Calculated properties

According to DFT-r2SCAN, tetragonal CdZnCrO₄ [No. 95] (remark: another spin order may be lower) has a net magnetic moment of 2.00 μB/formula unit.